| formula | space group | theory | result |
|---|---|---|---|
| tetragonal Ba2Pd4AgGa3 intermetallic | P-4m2 | r²SCAN | energy above hull (E_hull) 74 meV/atom; energy of cohesion 3.81 eV atom⁻¹; electronic DOS g(E_F) 0.46 per eV per atom; bare Sommerfeld coefficient 10.9 mJ/(mol K²); D_calc 7.84 g/cm3 |
| tetragonal cesium silver chloride Cs2Ag2Cl5 | P4/mmm | r²SCAN+rVV10 | energy above hull (E_hull) 22 meV/atom; energy of cohesion 3.04 eV atom⁻¹; electronic DOS g(E_F) 0.17 per eV per atom; bare Sommerfeld coefficient 3.60 mJ/(mol K²); D_calc 4.10 g/cm3 |
| CaIr3P2 | C2/m | r²SCAN | energy above hull (E_hull) 46 meV/atom; energy of cohesion 5.85 eV atom⁻¹; electronic DOS g(E_F) 0.30 per eV per atom; bare Sommerfeld coefficient 4.26 mJ/(mol K²); D_calc 11.99 g/cm3; formation energy per atom including spin-orbit coupling -0.787 eV atom⁻¹ |
| MoCrAl2B2 | Amm2 | r²SCAN | energy above hull (E_hull) 31 meV/atom; energy of cohesion 5.16 eV atom⁻¹; electronic DOS g(E_F) 0.24 per eV per atom; bare Sommerfeld coefficient 3.36 mJ/(mol K²); D_calc 5.68 g/cm3 |
| hexagonal zirconium cobalt arsenide ZrCo6As4 | P-6m2 | r²SCAN | energy above hull (E_hull) 61 meV/atom; energy of cohesion 4.43 eV atom⁻¹; electronic DOS g(E_F) 0.33 per eV per atom; bare Sommerfeld coefficient 8.6 mJ/(mol K²); D_calc 8.65 g/cm3 |
| rhombohedral manganese tin selenide Mn3Sn2Se2 | R-3m | r²SCAN | energy above hull (E_hull) 238 meV/atom; energy of cohesion 3.35 eV atom⁻¹; electronic DOS g(E_F) 0.43 per eV per atom; bare Sommerfeld coefficient 7.14 mJ/(mol K²); D_calc 6.46 g/cm3; formation energy per atom including spin-orbit coupling -0.312 eV atom⁻¹ |
| fluorite-type PtGa2 | Fm-3m | r²SCAN | energy above hull (E_hull) 0.0 meV/atom; energy of cohesion 4.42 eV atom⁻¹; electronic DOS g(E_F) 0.36 per eV per atom; bare Sommerfeld coefficient 2.52 mJ/(mol K²); D_calc 10.63 g/cm3; formation energy per atom including spin-orbit coupling -0.618 eV atom⁻¹ |
| LaSc2Pd4Zn | R-3m | r²SCAN | energy above hull (E_hull) 72 meV/atom; energy of cohesion 4.51 eV atom⁻¹; electronic DOS g(E_F) 0.64 per eV per atom; bare Sommerfeld coefficient 12.00 mJ/(mol K²); D_calc 7.66 g/cm3 |
| tetragonal LaMg2Ga2 intermetallic | P4/mmm | r²SCAN | energy above hull (E_hull) 37 meV/atom; energy of cohesion 3.09 eV atom⁻¹; electronic DOS g(E_F) 0.49 per eV per atom; bare Sommerfeld coefficient 5.80 mJ/(mol K²); D_calc 4.71 g/cm3 |
| Mn2Co6C | Fm-3m | r²SCAN | energy above hull (E_hull) 180 meV/atom; energy of cohesion 4.64 eV atom⁻¹; electronic DOS g(E_F) 1.16 per eV per atom; bare Sommerfeld coefficient 24.57 mJ/(mol K²); D_calc 8.24 g/cm3 |
| rhombohedral Sc2Zn15Ga2 intermetallic | R-3m | r²SCAN | energy above hull (E_hull) 18 meV/atom; energy of cohesion 2.09 eV atom⁻¹; electronic DOS g(E_F) 0.24 per eV per atom; bare Sommerfeld coefficient 10.8 mJ/(mol K²); D_calc 6.98 g/cm3 |
| orthorhombic PdCuAu intermetallic | Cmcm | r²SCAN | energy above hull (E_hull) 59 meV/atom; energy of cohesion 3.89 eV atom⁻¹; electronic DOS g(E_F) 0.29 per eV per atom; bare Sommerfeld coefficient 2.07 mJ/(mol K²); D_calc 13.77 g/cm3; formation energy per atom including spin-orbit coupling -0.084 eV atom⁻¹ |
| MnCo3 | Pm-3m | r²SCAN | energy above hull (E_hull) 141 meV/atom; energy of cohesion 4.32 eV atom⁻¹; electronic DOS g(E_F) 0.82 per eV per atom; bare Sommerfeld coefficient 7.72 mJ/(mol K²); D_calc 8.21 g/cm3 |
| tetragonal lanthanum scandium tin carbide La2ScSnC | P4/mmm | r²SCAN | energy above hull (E_hull) 92 meV/atom; energy of cohesion 5.17 eV atom⁻¹; electronic DOS g(E_F) 0.64 per eV per atom; bare Sommerfeld coefficient 7.50 mJ/(mol K²); D_calc 5.92 g/cm3; formation energy per atom including spin-orbit coupling -0.621 eV atom⁻¹ |
| La2Pd3AuSi4 | P-4m2 | r²SCAN | energy above hull (E_hull) 14 meV/atom; energy of cohesion 5.11 eV atom⁻¹; electronic DOS g(E_F) 0.40 per eV per atom; bare Sommerfeld coefficient 9.4 mJ/(mol K²); D_calc 8.08 g/cm3; formation energy per atom including spin-orbit coupling -0.890 eV atom⁻¹ |
| cubic La3Ni4Al4 intermetallic | I-43m | r²SCAN | energy above hull (E_hull) 72 meV/atom; energy of cohesion 4.56 eV atom⁻¹; electronic DOS g(E_F) 0.53 per eV per atom; bare Sommerfeld coefficient 13.6 mJ/(mol K²); D_calc 5.96 g/cm3 |
| orthorhombic Pd5Cu6Au intermetallic | Cmmm | r²SCAN | energy above hull (E_hull) 0.0 meV/atom; energy of cohesion 4.08 eV atom⁻¹; electronic DOS g(E_F) 0.23 per eV per atom; bare Sommerfeld coefficient 6.6 mJ/(mol K²); D_calc 11.46 g/cm3; formation energy per atom including spin-orbit coupling -0.141 eV atom⁻¹ |
| cubic CaLa3Bi4 intermetallic | Pm-3m | r²SCAN+rVV10 | energy above hull (E_hull) 65 meV/atom; energy of cohesion 4.28 eV atom⁻¹; electronic DOS g(E_F) 0.57 per eV per atom; bare Sommerfeld coefficient 10.80 mJ/(mol K²); D_calc 7.48 g/cm3; formation energy per atom including spin-orbit coupling -1.173 eV atom⁻¹ |
| PtZn4 | I4/m | r²SCAN | energy above hull (E_hull) 25 meV/atom; energy of cohesion 2.66 eV atom⁻¹; electronic DOS g(E_F) 0.21 per eV per atom; bare Sommerfeld coefficient 2.45 mJ/(mol K²); D_calc 10.86 g/cm3; formation energy per atom including spin-orbit coupling -0.333 eV atom⁻¹ |
| monoclinic La5Ga4 intermetallic | C2/m | r²SCAN | energy above hull (E_hull) 28 meV/atom; energy of cohesion 4.05 eV atom⁻¹; electronic DOS g(E_F) 0.75 per eV per atom; bare Sommerfeld coefficient 15.93 mJ/(mol K²); D_calc 6.28 g/cm3 |
| Na2SrZnBi2 | Pmc21 | r²SCAN+rVV10 | energy above hull (E_hull) 0.0 meV/atom; energy of cohesion 2.44 eV atom⁻¹; electronic DOS g(E_F) 0.005 per eV per atom; bare Sommerfeld coefficient 0.066 mJ/(mol K²); D_calc 5.86 g/cm3; formation energy per atom including spin-orbit coupling -0.596 eV atom⁻¹ |
| monoclinic Sr3Au4In7 intermetallic | C2/m | r²SCAN | energy above hull (E_hull) 12 meV/atom; energy of cohesion 3.17 eV atom⁻¹; electronic DOS g(E_F) 0.41 per eV per atom; bare Sommerfeld coefficient 13.4 mJ/(mol K²); D_calc 8.81 g/cm3; formation energy per atom including spin-orbit coupling -0.618 eV atom⁻¹ |
| cubic ScZrCuGa intermetallic | F-43m | r²SCAN | energy above hull (E_hull) 87 meV/atom; energy of cohesion 4.52 eV atom⁻¹; electronic DOS g(E_F) 0.44 per eV per atom; bare Sommerfeld coefficient 4.12 mJ/(mol K²); D_calc 6.23 g/cm3 |
| tetragonal PdAl2 intermetallic | I4/mmm | r²SCAN | energy above hull (E_hull) 83 meV/atom; energy of cohesion 4.35 eV atom⁻¹; electronic DOS g(E_F) 0.21 per eV per atom; bare Sommerfeld coefficient 1.47 mJ/(mol K²); D_calc 5.95 g/cm3 |
| tetragonal lanthanum scandium magnesium oxide La2ScMgO | P4/mmm | r²SCAN | energy above hull (E_hull) 20 meV/atom; energy of cohesion 4.61 eV atom⁻¹; electronic DOS g(E_F) 0.99 per eV per atom; bare Sommerfeld coefficient 11.70 mJ/(mol K²); D_calc 4.95 g/cm3 |
| Nb3AlC2 | P63/mmc | r²SCAN | energy above hull (E_hull) 0.0 meV/atom; energy of cohesion 6.99 eV atom⁻¹; electronic DOS g(E_F) 0.24 per eV per atom; bare Sommerfeld coefficient 3.36 mJ/(mol K²); D_calc 6.79 g/cm3 |
| monoclinic La4RuAl intermetallic | C2/c | r²SCAN | energy above hull (E_hull) 68 meV/atom; energy of cohesion 4.54 eV atom⁻¹; electronic DOS g(E_F) 1.11 per eV per atom; bare Sommerfeld coefficient 15.78 mJ/(mol K²); D_calc 6.24 g/cm3 |
| NiPdCu3 | P-1 | r²SCAN | energy above hull (E_hull) 66 meV/atom; energy of cohesion 4.10 eV atom⁻¹; electronic DOS g(E_F) 0.48 per eV per atom; bare Sommerfeld coefficient 5.70 mJ/(mol K²); D_calc 9.86 g/cm3 |
| orthorhombic Y3SbTe2 | Immm | r²SCAN+rVV10 | energy above hull (E_hull) 5 meV/atom; energy of cohesion 5.01 eV atom⁻¹; electronic DOS g(E_F) 0.47 per eV per atom; bare Sommerfeld coefficient 6.66 mJ/(mol K²); D_calc 6.11 g/cm3; formation energy per atom including spin-orbit coupling -1.533 eV atom⁻¹ |
| LaAu2GaAl | I-4m2 | r²SCAN | energy above hull (E_hull) 32 meV/atom; energy of cohesion 4.21 eV atom⁻¹; electronic DOS g(E_F) 0.44 per eV per atom; bare Sommerfeld coefficient 5.20 mJ/(mol K²); D_calc 9.94 g/cm3; formation energy per atom including spin-orbit coupling -0.808 eV atom⁻¹ |
| Zr3Ni2Zn3 | P-62m | r²SCAN | energy above hull (E_hull) 57 meV/atom; energy of cohesion 4.21 eV atom⁻¹; electronic DOS g(E_F) 0.84 per eV per atom; bare Sommerfeld coefficient 15.84 mJ/(mol K²); D_calc 7.30 g/cm3 |
| Ba7Sr2 | P-31m | r²SCAN | energy above hull (E_hull) 13 meV/atom; energy of cohesion 1.99 eV atom⁻¹; electronic DOS g(E_F) 1.68 per eV per atom; bare Sommerfeld coefficient 35.64 mJ/(mol K²); D_calc 3.17 g/cm3 |